{"compound": "SrCa3Ir2Ag2N2", "space_group": "Pmma", "method": "r2SCAN+SOC", "unit cell volume [Å³]": 400.6, "number of formula units Z": 2}
{"compound": "Ag1 Co2 Ti2", "space_group": "No. 127", "method": "vdW-DF3-opt2", "unit cell volume (10 atoms) [Å³]": 135.7}
{"compound": "B2 Gd1 Os3", "space_group": "No. 191", "method": "DFT-r2SCAN", "unit cell volume (6 atoms) [Å³]": 80.40}
{"compound": "TiSn3S4Se4", "space_group": "P3m1", "method": "rVV10", "unit cell volume [Å³]": 295.6, "number of atoms in the cell": 12}
{"compound": "Fe21 P6 W2", "space_group": "No. 225", "method": "DFT-r2SCAN", "unit cell volume [Å³]": 1346, "number of formula units Z": 4, "volume per atom [Å³]": 11.60}
{"compound": "Ba1 Pd1 Zn2", "space_group": "No. 160", "method": "HISS", "unit cell volume (hexagonal axes, 12 atoms) [Å³]": 299.2}
{"compound": "cubic double perovskite MgSr2TeO6", "method": "DFT-PBEsol", "unit cell volume [Å³]": 495.5, "number of atoms in the cell": 40}
{"compound": "As4 Co1 Fe1 Rh2", "space_group": "No. 9", "method": "DFT-PBEsol", "unit cell volume (32 atoms) [Å³]": 452.3}
{"compound": "HfRu2P2", "space_group": "I4/mmm", "method": "DFT-PBE", "unit cell volume [Å³]": 147.1, "number of formula units Z": 2}
{"compound": "zinc-blende CdSe", "space_group": "No. 216", "method": "bond-order (force field)", "unit cell volume [Å³]": 220.8, "number of atoms in the cell": 8, "volume per atom [Å³]": 27.60}
{"compound": "Cu1 In1 O2", "space_group": "No. 160", "method": "SevenNet-l3i5 (machine-learned potential)", "unit cell volume (hexagonal axes) [Å³]": 171.2, "number of formula units Z": 3}
{"compound": "As1 Cu1 Ge1 Te1", "space_group": "No. 160", "method": "HSE12s", "unit cell volume (hexagonal axes) [Å³]": 295.4, "number of formula units Z": 3, "volume per atom [Å³]": 24.62}
{"compound": "Cs3RbH4Po4", "space_group": "Imm2", "method": "DFT-PBEsol", "unit cell volume [Å³]": 835.8, "number of atoms in the cell": 24}
{"compound": "Ca1 Cu2 Ge1 Se4", "space_group": "No. 82", "method": "SCAN", "unit cell volume [Å³]": 389.4, "number of atoms in the cell": 16, "volume per atom [Å³]": 24.34}
{"compound": "Ba1 Cl1 S1", "space_group": "No. 12", "method": "DFT-r2SCAN", "unit cell volume (12 atoms) [Å³]": 356.2}
{"compound": "InGaTe2", "space_group": "P4/mmm", "method": "DFT-PBEsol", "unit cell volume (4 atoms) [Å³]": 108.1}
{"compound": "Hf2TaN", "space_group": "Cmmm", "method": "OFR2", "unit cell volume (8 atoms) [Å³]": 127.4, "volume per atom [Å³]": 15.92}
{"compound": "Mo5 V3", "space_group": "No. 65", "method": "DFT-PBEsol", "unit cell volume (Z = 2) [Å³]": 230.0, "volume per atom [Å³]": 14.37}
{"compound": "BaAg2Sn3", "space_group": "P6/mmm", "method": "DFT-HSE06", "unit cell volume (Z = 1) [Å³]": 162.4}
{"compound": "Al1 In3 S6", "space_group": "No. 146", "method": "DFT-r2SCAN", "unit cell volume (hexagonal axes) [Å³]": 627.6, "number of formula units Z": 3, "volume per atom [Å³]": 20.92}
{"compound": "Cd1 O2 Sn1", "space_group": "No. 99", "method": "vdW-DF-C09", "unit cell volume [Å³]": 64.86, "number of atoms in the cell": 4, "volume per atom [Å³]": 16.21}
{"compound": "Ca1 Hf3 La1 Li1 O9", "space_group": "No. 156", "method": "DFT-PBE", "unit cell volume [Å³]": 210.5, "number of formula units Z": 1}
{"compound": "Al3 Fe1 Ni3 Zn1", "space_group": "No. 99", "method": "DFT (LDA)", "unit cell volume (8 atoms) [Å³]": 89.83}
{"compound": "Ba17 Cr12 Na1 S36", "space_group": "No. 5", "method": "DFT-HSE06", "unit cell volume (132 atoms) [Å³]": 3107}